DFT results

Formula & Symmetry & Case & Method & Remark & Cleavage energy Ecl [J m-2] \\
\hline
bismuth iridium niobium sulfide BiIr2NbS8 & Pmn2_1 & ultrathin sheet, 2-layer-thick film & r²SCAN+D3(BJ) & - & 0.39 \\
In3Ga3S2Se4 & Cm & ultrathin sheet, 1L nanosheet & SevenNet-l3i5+D3(BJ) (machine-learned potential) & - & 0.27 \\
ZnAl2P2I2 & Fmm2 & sheet, 2 layers & PBE+D3(BJ) & - & 0.35 \\
GaTeCl & Pnnm & ultrathin sheet, 3-layer-thick film & PBE+D3(BJ) & - & 0.27 \\
MgZnBr4 & P2/m & sheet, 2 layers & PBE+D3(BJ) & - & 0.22 \\
manganese iodide MnI2 & P-3m1 & ultrathin sheet, 1L nanosheet & LDA & not the ground state & 0.14 \\
aluminum chloride AlCl3 & C2/m & ultrathin sheet, 1L nanosheet & rev-vdW-DF2 & - & 0.21 \\
SnGeBi4Se8 & Cm & ultrathin sheet, 1L nanosheet & r²SCAN+D3(BJ) & - & 0.34 \\